Calculated properties

Calculations on Cu6GaY12 [Im-3, no. 204] with DFT-r2SCAN yield a main component Vzz of the EFG tensor at Ga of 0.00 ×10²¹ V/m². Calculations on a (10-10)-oriented AlIrU surface [P-62m, no. 189] (d_slab = 11.8 Å) with DFT-r2SCAN yield an electronic DOS in a window of about ±0.2 eV centered on the Fermi energy of 0.833 states/eV per atom, a spin polarization near EF of 29.65 % and a highest spin magnetic moment among all atomic sites of 2.504 μ_B. With r2SCAN + spin-orbit coupling, we obtain for Co8Hf3Zn [R3m, no. 160] an anisotropy constant K of 0.77 MJ/m³, a magneto-crystalline anisotropy energy E_MCA of 0.095 meV per magnetic atom, an anisotropy field of 2.8 T, a magnetic hardness parameter κ of 1.42, an upper bound on (BH)_max of 96 kJ/m³ and a spin magnetization of 0.69 T. With a learned potential, on a structure that the potential relaxed and DFT didn't, we obtain for AgAs6Pt2Rh3Se6 [P-3, no. 147] a volume of the MLFF-optimized structure without DFT optimization of 18.17 Å^3/atom, a MLIP formation energy (MLIP-relaxed structure, no DFT relaxation) of -0.490 eV/atom and an energy relative to competing phases from a machine-learning potential, on a geometry optimized with the potential but not with DFT of 61 meV per atom.